DFT results

PBEsol run on Na2Hg2TeSe (C2/m, monoclinic) finished: unit-cell volume = 704.6 Å³, number of formula units Z = 4
PBEsol run on La5Sb3 (P63/mcm) finished: unit-cell volume = 505.2 Å³, number of atoms in the cell = 16
PBEsol run on CaCu5-type YCo5 finished: unit-cell volume = 78.57 Å³, number of formula units Z = 1
PBEsol run on β-mercury(II) sulfide (F-43m, cubic) finished: unit-cell volume (Z = 4) = 203.7 Å³
PET-OMat-S (machine-learned potential) run on MoCr2Sn6 (C222, orthorhombic) (remark: not the ground state) finished: unit-cell volume (18 atoms) = 382.7 Å³
r²SCAN run on LaAcUO6 (P3m1, trigonal) finished: unit-cell volume (9 atoms) = 134.7 Å³, volume per atom = 14.97 Å³
LDA run on HgZn3SeTe3 (Pmm2, orthorhombic) finished: unit-cell volume = 218.5 Å³, number of atoms in the cell = 8
PBE run on Y166 (YMn6Sn6) (P6/mmm, hexagonal) finished: unit-cell volume = 231.5 Å³, number of formula units Z = 1
PBE run on Er3Mn2Ge3 (Cmcm, orthorhombic) finished: unit-cell volume (Z = 4) = 632.6 Å³
r2SCANh run on Ga3AlGeTe4 (P1, triclinic) finished: unit-cell volume = 264.1 Å³, number of atoms in the cell = 9, volume per atom = 29.34 Å³
r²SCAN run on KRuPb2O6 (P21/c, monoclinic) (remark: doubtful) finished: unit-cell volume = 293.4 Å³, number of atoms in the cell = 20
PBEsol run on TaNbAu (P4/nmm, tetragonal) finished: unit-cell volume = 104.0 Å³, number of atoms in the cell = 6
r2SCAN+rVV10 run on CdGaON (Pna21, orthorhombic) finished: unit-cell volume (16 atoms) = 214.4 Å³, volume per atom = 13.40 Å³
HSE06 run on BaSrIr2Ge6 (Amm2, orthorhombic) finished: unit-cell volume = 412.4 Å³, number of atoms in the cell = 20
optPBE-vdW run on TeSe2 (R-3m) finished: unit-cell volume (hexagonal axes) = 524.2 Å³, number of atoms in the cell = 18
PBE run on HfTi6C7 (R-3m) finished: unit-cell volume (hexagonal axes) = 442.3 Å³, number of formula units Z = 3